DFT results

Crystal; Space group; Functional; Remark; Result
orthorhombic CrFe5Co6; #71; r2SCAN with spin–orbit coupling; -; "magneto-crystalline anisotropy energy density K_MCA 0.074 MJ/m³; magnetocrystalline energy 0.0053 meV per magnetic atom; μ₀H_a 0.080 T; magnetic hardness parameter κ 0.13; theoretical maximum energy product 143 kJ/m³; μ₀M_spin 2.34 T"
BaCrIO6; P312; r2SCAN with spin–orbit coupling; -; "magneto-crystalline anisotropy energy density K_MCA 0.086 MJ/m³; magnetocrystalline energy 0.072 meV per magnetic atom"
trigonal FrFeMo2O8; #147; r2SCAN with spin–orbit coupling; -; "magneto-crystalline anisotropy energy density K_MCA -0.15 MJ/m³; magnetocrystalline energy -0.22 meV per magnetic atom"
triclinic Sr2CuF8; #2; r2SCAN with spin–orbit coupling; -; "magneto-crystalline anisotropy energy density K_MCA 0.019 MJ/m³; magnetocrystalline energy 0.0091 meV per magnetic atom; μ₀M_spin 0.08 T"
tetragonal NaMnBi; #129; r2SCAN with spin–orbit coupling; -; "magneto-crystalline anisotropy energy density K_MCA 4.24 MJ/m³; magnetocrystalline energy 2.0 meV per magnetic atom"
trigonal ScTiIrO6; #163; r2SCAN with spin–orbit coupling; may be wrong, to judge by measurements; "magneto-crystalline anisotropy energy density K_MCA 40.4 MJ/m³; magnetocrystalline energy 25 meV per magnetic atom"
CrTaNbO6; P42nm; r2SCAN with spin–orbit coupling; -; "magneto-crystalline anisotropy energy density K_MCA 0.15 MJ/m³; magnetocrystalline energy 0.047 meV per magnetic atom"
tetragonal MnGaAlSe4; #82; r2SCAN with spin–orbit coupling; -; "magneto-crystalline anisotropy energy density K_MCA 0.022 MJ/m³; magnetocrystalline energy 0.023 meV per magnetic atom"
monoclinic Cr2Se3; #12; r2SCAN with spin–orbit coupling; -; "magneto-crystalline anisotropy energy density K_MCA 0.57 MJ/m³; magnetic hardness parameter κ 1.21; theoretical maximum energy product 97 kJ/m³; μ₀M_spin 0.70 T"
monoclinic FePt2Cu2; #12; r2SCAN with spin–orbit coupling; -; "magneto-crystalline anisotropy energy density K_MCA 2.09 MJ/m³; magnetocrystalline energy 0.87 meV per magnetic atom; μ₀H_a 7.9 T; magnetic hardness parameter κ 2.44; theoretical maximum energy product 88 kJ/m³; μ₀M_spin 0.66 T"
trigonal K2BaMnV2O8; #164; r2SCAN with spin–orbit coupling; -; "magneto-crystalline anisotropy energy density K_MCA -0.022 MJ/m³; magnetocrystalline energy -0.029 meV per magnetic atom; μ₀M_spin 0.28 T"
tetragonal La2MnAgAs2O2; #115; r2SCAN with spin–orbit coupling; -; "magneto-crystalline anisotropy energy density K_MCA -0.53 MJ/m³; magnetocrystalline energy -0.52 meV per magnetic atom; μ₀M_spin 0.30 T"